Calculated properties

Within r²SCAN, HgAt2O6 (P2_1, #4) is found to have a mercury 5d occupation number per atom of 9.9, a centroid of the occupied Hg 5d PDOS (E_VBM = 0) of -4.65 eV, an astatine 6p occupation number per atom of 2.0, a centroid of the occupied At 6p PDOS (E_VBM = 0) of -5.09 eV, an oxygen 2p occupation number per atom of 4.9 and a centroid of the occupied O 2p PDOS (E_VBM = 0) of -2.39 eV.